First-principles data

According to DFT (r2SCAN), K3Cu3P2 [R-3m] has a constant-volume heat capacity at 50 K of 80.0 J/(mol K), a constant-volume heat capacity at 100 K of 136.0 J/(mol K), a constant-volume heat capacity at 200 K of 176.0 J/(mol K), a constant-volume heat capacity at 298 K of 188.0 J/(mol K), a constant-volume heat capacity at 600 K of 196.8 J/(mol K) and a constant-volume heat capacity at 1000 K of 198.4 J/(mol K).
At the r2SCAN+U level, AlVMoO6 [P42nm] shows a phonon entropy S_ph(50 K) of 4.5 J/(mol K), a phonon entropy S_ph(100 K) of 23.4 J/(mol K), a phonon entropy S_ph(200 K) of 79.2 J/(mol K), a phonon entropy S_ph(298 K) of 135.0 J/(mol K), a phonon entropy S_ph(600 K) of 264.6 J/(mol K) and a phonon entropy S_ph(1000 K) of 372.6 J/(mol K).
According to DFT (r2SCAN), Y2NbIr4Si3 [P-4m2] has an E above hull of 7 meV per atom, an atomisation energy per atom of 6.78 eV atom⁻¹, a D(E_F) of 0.57 per eV per atom, an unrenormalized Sommerfeld coefficient γ_0 of 13.4 mJ/(mol K²), a mass per unit volume of 10.78 g cm⁻³ and a formation energy E_f calculated with spin–orbit coupling (SOC) of -1.059 eV atom⁻¹.
At the r2SCAN, harmonic, at constant volume level, Hf2NbC2 [C2/c] shows a r2SCAN harmonic phonon heat capacity at 298 K of 98.0 J/(mol K).
According to DFT (r2SCAN), La3CoAl3Si2 [P-62m] has an E above hull of 97 meV per atom, an atomisation energy per atom of 4.65 eV atom⁻¹, a D(E_F) of 0.31 per eV per atom, an unrenormalized Sommerfeld coefficient γ_0 of 6.57 mJ/(mol K²) and a mass per unit volume of 5.20 g cm⁻³.
At the DFT (r2SCAN) level, L12 ZrIr3 shows a heat capacity C_p at 300 K of 98.4 J/(mol K), a heat capacity per unit mass at 300 K of 0.148 J/(g K) and an electronic heat capacity of 2.0 J/(mol K).
According to DFT-PBEsol, Ba2OTe [P4/nmm] has an entropy S at T = 298.15 K of 170.12 J/(mol K).
According to PET-OMAD-S (machine-learned potential), ScAuIn [F-43m] has a softest optical mode frequency at q = 0 (negative if unstable) of 134.7 cm^-1, a mean coefficient of linear thermal expansion at T = 300 K of 13.77 10⁻⁶/K, a heat-capacity-weighted average of the mode Grüneisen parameters at 300 K of 2.056, a C_p(300 K) of 74.01 J/(mol K) and an entropy S at T = 298.15 K of 118.41 J/(mol K).
According to PBEsol+DMFT, WRh [P-1] has a Sommerfeld parameter γ of 3.508 mJ/(mol K²).
At the DFT (r2SCAN) level, La2Pt4GaP3 [P-4m2] shows an E above hull of 109 meV per atom, an atomisation energy per atom of 5.47 eV atom⁻¹, a D(E_F) of 0.36 per eV per atom, an unrenormalized Sommerfeld coefficient γ_0 of 8.6 mJ/(mol K²), a mass per unit volume of 11.11 g cm⁻³ and a formation energy E_f calculated with spin–orbit coupling (SOC) of -1.098 eV atom⁻¹.
According to PET-OMAD-S (machine-learned potential), YNiC2 [Amm2] has a softest optical mode frequency at q = 0 (negative if unstable) of 191.1 cm^-1, a mean coefficient of linear thermal expansion at T = 300 K of 10.87 10⁻⁶/K, a heat-capacity-weighted average of the mode Grüneisen parameters at 300 K of 1.924, a C_p(300 K) of 77.08 J/(mol K) and an entropy S at T = 298.15 K of 80.24 J/(mol K).
At the DFT (r2SCAN) level, YCuBN [P4/nmm] shows an E above hull of 68 meV per atom, an atomisation energy per atom of 5.77 eV atom⁻¹, a D(E_F) of 0.29 per eV per atom, an unrenormalized Sommerfeld coefficient γ_0 of 2.72 mJ/(mol K²) and a mass per unit volume of 6.25 g cm⁻³.
At the hybrid HSE06, quasi-harmonic to first order, at constant pressure, with the electrons' part, if any level, NiF2 [Pbcn] shows a heat capacity at constant pressure at 300 K by HSE06 of 63.9 J/(mol K). Experimentally, NiF2 (P42/mnm) has a heat capacity of 15.31 cal/(mol K) (298 K).
According to r2SCAN+rVV10, C4H4CdN10 [Pbcn] has a phonon entropy S_ph(50 K) of 19 J/(mol K), a phonon entropy S_ph(100 K) of 59 J/(mol K), a phonon entropy S_ph(200 K) of 139 J/(mol K), a phonon entropy S_ph(298 K) of 211 J/(mol K), a phonon entropy S_ph(600 K) of 397 J/(mol K) and a phonon entropy S_ph(1000 K) of 581 J/(mol K).
According to PBEsol+DMFT, Rh7Ge [Pmm2] has a Sommerfeld parameter γ of 25.576 mJ/(mol K²).
At the DFT (r2SCAN) level, YCuAg2 [Cmcm] shows an E above hull of 31 meV per atom, an atomisation energy per atom of 3.67 eV atom⁻¹, a D(E_F) of 0.48 per eV per atom, an unrenormalized Sommerfeld coefficient γ_0 of 4.52 mJ/(mol K²) and a mass per unit volume of 8.10 g cm⁻³.